Simulation summary

| Crystal | Symmetry | Theory | Spin magnetisation [T] |
|---|---|---|---|
| Al1 Co1 Fe1 Ir1 | F-43m, #216 | r2SCAN with spin–orbit coupling | 1.15 |
| Mg2FeRh5Si2 | P4/mbm | r2SCAN with spin–orbit coupling | 0.36 |